DFT results

- AuPd$_{8}$La$_{3}$ in R3m: r2SCAN meta-GGA average Bader charge of La 1.54 e, average Bader charge of Pd -0.50 e, average Bader charge of Au -0.58 e
- Tc$_{2}$Y$_{2}$C$_{3}$ in C2/m: linear response in r2SCAN dimensionless e-ph coupling constant 0.47
- HfCuTlSe$_{3}$ in Cmcm: r2SCAN meta-GGA net magnetic moment μ 0.0 μ_B/atom
- UTh$_{3}$Ca$_{4}$N$_{8}$ in R$\bar{3}$m: r2SCAN meta-GGA N(E$_{F}$) 0.31 per eV per atom
- NiNa$_{2}$H$_{6}$ in Fm$\bar{3}$m: r2SCAN meta-GGA average Bader charge of Na 0.86 e, average Bader charge of Ni 0.32 e, average Bader charge of H -0.34 e
- BaLaGaS4 in P21/m: r2SCAN+rVV10 E$_{form}$ -2.0 eV/atom
- NiIr in C2/m: r2SCAN meta-GGA ε$_{2}$ at 3 eV excluding the intraband (Drude) term 18, ε$_{2}$ at 5 eV excluding the intraband (Drude) term 5.7
- NpCuNaSe$_{3}$ in Cmcm: r2SCAN meta-GGA occupation n_3d per Cu atom 9.7, copper 3d band centre (filled states only, valence band top at zero) -1.88 eV, occupation n_6d per Np atom 2.4, occupation n_5f per Np atom 4.0, neptunium 5f band centre (filled states only, valence band top at zero) -0.80 eV, occupation n_4p per Se atom 4.6
- Na3YbF7 in Cm: r2SCAN meta-GGA Yb 5d partial density of states at the Fermi level per eV per Yb atom 0.003, Yb 4f partial density of states at the Fermi level per eV per Yb atom 0.61, F 2p partial density of states at the Fermi level per eV per F atom 0.21
- MoNbV$_{6}$ in Amm2: GGA-PBEsol softest optical mode frequency at q = 0 (negative if unstable) 152.8 cm^-1, total EPC strength λ 1.050, electron mean free path at 300 K 1.949 nm
- AlTa$_{2}$O$_{6}$ in P4$_{2}$/mnm, (001)-oriented surface, 13.4 Å film: optB88-vdW work function Φ 5.2 eV
- Sc$_{2}$YTl$_{3}$Se$_{6}$ in C2/m: r2SCAN+rVV10 effective mass of electrons 1.10 m0